With HSE06 hybrid DFT, we obtain for half-Heusler ZrIrAs (space group F-43m) a theoretical VBM–CBM gap of 1.21 eV.
With HSE06 hybrid DFT, we obtain for monoclinic Sc5Tc2O12 (space group C2/m) a theoretical VBM–CBM gap of 1.35 eV.
With r2SCAN meta-GGA, we obtain for orthorhombic Cu2In4SbPS4 (space group C222) a theoretical VBM–CBM gap of 0.00 eV.
With r2SCAN meta-GGA, we obtain for rhombohedral Ga4Al3NAs6 (space group R3m) a theoretical VBM–CBM gap of 0.00 eV.
With HSE06 hybrid DFT, we obtain for rhombohedral RbRhSe2 (space group R3m) a theoretical VBM–CBM gap of 1.82 eV.
Calculations on trigonal Cd3Mg3S2Se4 (space group P3m1) with HSE06 hybrid DFT yield a theoretical VBM–CBM gap of 2.26 eV.
With DFT-LDA, we obtain for orthorhombic Pt2CuLi (space group Pmmm) (using the Pt2CuZn cell parameters) a theoretical VBM–CBM gap of 0.00 eV.
Calculations on Th8Co3IrSe4 (space group R-3m) with r2SCAN+rVV10 yield a theoretical VBM–CBM gap of 0.00 eV.
Calculations on tetragonal Ca3SnS4 (space group P4/mmm) with mBJ yield a theoretical VBM–CBM gap of 0.85 eV.
With DD-RSH-CAM with spin-orbit coupling, we obtain for B16PoSe15 (space group Cm) a theoretical VBM–CBM gap of 2.83 eV.
With B3LYP, we obtain for alpha-Bi2O2(SeO3) (space group Aem2) a theoretical VBM–CBM gap of 4.58 eV.
Calculations on orthorhombic aluminum antimonate (space group Cmcm) (using the AlAsO4 cell parameters) with GW (G0W0 from HSE06) yield a theoretical VBM–CBM gap of 4.43 eV.
With HSE06 hybrid DFT, we obtain for triclinic FeTeCl7 (space group P1) a theoretical VBM–CBM gap of 3.29 eV.
Calculations on orthorhombic Sc3AlC3 (space group Pnma) with HSE06 hybrid DFT yield a theoretical VBM–CBM gap of 0.64 eV.
Calculations on monoclinic Mn2ZnN (space group C2/m) with r2SCAN meta-GGA yield a theoretical VBM–CBM gap of 0.00 eV.
Calculations on orthorhombic MnNiN (space group P21212) (2/2 superlattice) with DFT (PBEsol) yield a theoretical VBM–CBM gap of 0.00 eV.